DFT results

r²SCAN run on Ni5B2 (C2/c) finished: cell volume (28 atoms) = 253.4 Å³
PET-OMat-S (machine-learned potential) run on monoclinic H2PbNi2As2O10 (C2/m) (remark: not the ground state) finished: unit cell volume = 390.8 Å³, number of atoms in the cell = 34
r²SCAN run on cubic LiPt3 (Pm-3m) finished: unit cell volume = 57.08 Å³, number of atoms in the cell = 4
MACE-MPA-0 (machine-learned potential) run on Li2NbOsN6 (R-3) finished: cell volume V (hexagonal axes) = 368.9 Å³, number of atoms in the cell = 30, volume per atom = 12.30 Å³
r²SCAN run on tetragonal Zr2Pt9Au (P4/mmm) finished: unit cell volume (Z = 1) = 193.6 Å³
r2SCAN+U run on monoclinic Ac2FeInO6 (C2/m) finished: conventional cell volume = 274.4 Å³, number of formula units Z = 2
HSE run on tetragonal Gd3S2F4 (I4/mmm) finished: volume of the conventional unit cell (18 atoms) = 299.7 Å³
r2SCAN+rVV10+SOC run on Mg2Al3In3 (C222) finished: unit cell volume (16 atoms) = 327.4 Å³, volume per atom = 20.46 Å³